crystal & symmetry & system & functional & γ_(001) for the most stable termination [J m-2] & (001) work function for the energetically most favorable termination [eV] \\
\hline
La5PSe4 & I4/mmm, #139 & face: (0 0 1) & r²SCAN+rVV10 & 0.61 & 2.48 \\
BeZr3B5 & P-62m, #189 & face: (0 0 1) & r²SCAN & 2.04 & 4.58 \\